Computed values

Formula; Space group; Theory; Real relative permittivity (n² − k²) at 633 nm; Imaginary permittivity ε″ at 633 nm
CuPdMg2Ge2; Ibam; r²SCAN; -8.0; 7.6
Nb3Sc2MgN6; C2/m; r²SCAN; -6.0; 10
Ni4ScSi2; P42/mnm; r²SCAN; -5.4; 17
half-Heusler RuHfSb; -; r²SCAN; 5.1; 12
Sr2CaAu4Sn3; P-4m2; r²SCAN; 2.1; 19
Pd5IrTi2; Pbam; r²SCAN; 6.0; 47
Ga4La3Ge4; P2/m; r²SCAN; 9.3; 21
Ni2SnAs; Pmmn; r²SCAN; -5.3; 17